Computed values

crystal & symmetry & functional & ΔH$_{f}$ [eV per atom] \\
\hline
TaPtTe$_{5}$ & Cmcm, No. 63 & r2SCAN+rVV10 & -0.39 \\